First-principles data

amorphous Si51Al30La19 oxynitride with 39% N by r2SCAN meta-GGA (remark: a learned potential made the glass) → calculated bandgap energy with band tails included 3.048 eV
Si₀.₇₇Mg₀.₂₃O₁.₄₂₃N₀.₂₃₂ glass by HSE06 hybrid DFT (remark: a learned potential made the glass) → calculated bandgap energy with band tails included 4.620 eV
63MgO·21.2Al₂O₃·15.8SiO₂ glass by HSE06 hybrid DFT (remark: a learned potential made the glass) → calculated bandgap energy with band tails included 4.787 eV
Si₀.₅₇Al₀.₄₃O₀.₉₆₈N₀.₅₄₅ glass by HSE06 hybrid DFT (remark: a learned potential made the glass) → calculated bandgap energy with band tails included 4.519 eV